First-principles data

According to r2SCAN with HSE06 band edges, a N atom occupying a P lattice site in P3 Sr1 in C2/m (Wyckoff position 8j (0.15, 0.25, 0.99), chemical potential limit giving the lowest defect formation energy) has a defect formation energy ΔHD,q (q = +2, EF = EV) of 2.14 eV, a defect formation energy ΔHD,q (q = +1, EF = EV) of 1.75 eV, a defect formation energy ΔHD,q (q = 0, EF = EV) of 1.58 eV, a defect formation energy ΔHD,q (q = -1, EF = EV) of 3.26 eV and a defect formation energy ΔHD,q (q = -2, EF = EV) of 4.26 eV.
According to r2SCAN with HSE06 band edges, a Nd atom occupying a La lattice site in La4 O8 Si1 in Pnma (4c position, (x, y, z) = (0.01, 0.25, 0.01), growth chemical potentials minimizing the defect's E_form) (remark: further charges may be stable) has a defect formation energy ΔHD,q (q = 0, EF = EV) of 0.00 eV, a defect formation energy ΔHD,q (q = -1, EF = EV) of 5.07 eV and a defect formation energy ΔHD,q (q = -2, EF = EV) of 10.57 eV.
According to r2SCAN+rVV10 with HSE06 band edges, a Si vacancy in Cu1 La3 Se7 Si1 in P63 (at the chemical potential limit most favorable to the defect) (remark: further charges may be stable) has a defect formation energy ΔHD,q (q = 0, EF = EV) of 2.37 eV, a defect formation energy ΔHD,q (q = -2, EF = EV) of 4.46 eV and a defect formation energy ΔHD,q (q = -4, EF = EV) of 7.45 eV.
At the r2SCAN with HSE06 band edges level, Sc on Al's site in alpha-Al2O3 in R-3c (in the growth that favours it most) shows a defect formation energy ΔHD,q (q = -1, EF = EV) of 8.96 eV and a defect formation energy ΔHD,q (q = -2, EF = EV) of 17.34 eV.
According to r2SCAN with HSE06 band edges, a N atom occupying an O lattice site in Ga2 O4 Sr1 in P21/c (4e (0.15, 0.24, 0.08), under optimal growth conditions for forming this defect) has a defect formation energy ΔHD,q (q = +3, EF = EV) of -0.76 eV, a defect formation energy ΔHD,q (q = 0, EF = EV) of 2.29 eV and a defect formation energy ΔHD,q (q = -1, EF = EV) of 5.28 eV.
At the r2SCAN with HSE06 band edges level, a Dy atom occupying a Sr lattice site in In1 Nb1 O6 Sr2 in P21/c (at the chemical potential limit most favorable to the defect) (remark: further charges may be stable) shows a defect formation energy ΔHD,q (q = +1, EF = EV) of -2.81 eV, a defect formation energy ΔHD,q (q = 0, EF = EV) of 1.51 eV, a defect formation energy ΔHD,q (q = -1, EF = EV) of 6.86 eV and a defect formation energy ΔHD,q (q = -3, EF = EV) of 16.95 eV.
According to r2SCAN+rVV10 with HSE06 band edges, a Mn atom occupying a Ca lattice site in rock-salt CaSe in Fm-3m (at the chemical potential limit most favorable to the defect) has a defect formation energy ΔHD,q (q = -1, EF = EV) of 3.73 eV.
At the r2SCAN with HSE06 band edges level, a Be vacancy in Be1 S4 Zn3 in I-42m (at the chemical potential limit most favorable to the defect) (remark: further charges may be stable) shows a defect formation energy ΔHD,q (q = +4, EF = EV) of 2.32 eV, a defect formation energy ΔHD,q (q = +3, EF = EV) of 1.69 eV, a defect formation energy ΔHD,q (q = +2, EF = EV) of 1.60 eV, a defect formation energy ΔHD,q (q = 0, EF = EV) of 2.59 eV, a defect formation energy ΔHD,q (q = -1, EF = EV) of 3.37 eV and a defect formation energy ΔHD,q (q = -2, EF = EV) of 4.75 eV.
According to r2SCAN+rVV10 with HSE06 band edges, a F atom occupying a Te lattice site in Na1 Pr1 Te2 in Fd-3m (at the chemical potential limit most favorable to the defect) has a defect formation energy ΔHD,q (q = +1, EF = EV) of -0.38 eV and a defect formation energy ΔHD,q (q = 0, EF = EV) of 1.23 eV.
At the r2SCAN+rVV10 with HSE06 band edges level, an As antisite on the Se site in As2 Se3 in C2/m (most favourable growth environment for this defect, position 4i, (x, y, z) = (0.27, 0, 0.33)) (remark: further charges may be stable) shows a defect formation energy ΔHD,q (q = +1, EF = EV) of 0.67 eV, a defect formation energy ΔHD,q (q = 0, EF = EV) of 1.05 eV and a defect formation energy ΔHD,q (q = -1, EF = EV) of 1.06 eV.
According to r2SCAN+rVV10 with HSE06 band edges, a Cl atom occupying a S lattice site in orpiment (As2S3) (4e (0.06, 0.71, 0.12), under optimal growth conditions for forming this defect) has a defect formation energy ΔHD,q (q = +1, EF = EV) of -0.39 eV, a defect formation energy ΔHD,q (q = 0, EF = EV) of 1.05 eV and a defect formation energy ΔHD,q (q = -1, EF = EV) of 3.21 eV.
At the r2SCAN+rVV10 with HSE06 band edges level, Sn on In's site in SrIn2S4 in Fddd (site 32h at 0.12 0.25 0.49, in the growth that favours it most) shows a defect formation energy ΔHD,q (q = +1, EF = EV) of -1.50 eV, a defect formation energy ΔHD,q (q = 0, EF = EV) of 0.91 eV and a defect formation energy ΔHD,q (q = -1, EF = EV) of 3.39 eV.